Calculated properties

HSE run on Nb6MoRu [I4/mmm], (100) surface plane, 9.1 Å film (remark: doubtful: it includes the strain energy of another functional's geometry) finished: E_surf = 2.66 J/m²
r²SCAN run on K7SrY2B15O30 [R32] finished: ratio of bulk modulus to shear modulus = 2.80, P-wave velocity V_P = 5.17 km s⁻¹, speed of sound (transverse waves) = 2.54 km s⁻¹, mean sound velocity v_m = 2.86 km s⁻¹, T_Debye = 354 K, minimum lattice contribution to the thermal conductivity = 0.99 W/mK
an optimally tuned hybrid with spin-orbit coupling run on defect chalcopyrite ZnGa2S4 [I-4] finished: computed energy gap = 4.04 eV
r²SCAN run on ScZrP [P-62m] finished: second-order elastic constant C11 = 233 GPa, second-order elastic constant C12 = 66.3 GPa, second-order elastic constant C13 = 82.8 GPa, second-order elastic constant C33 = 218 GPa, second-order elastic constant C44 = 104 GPa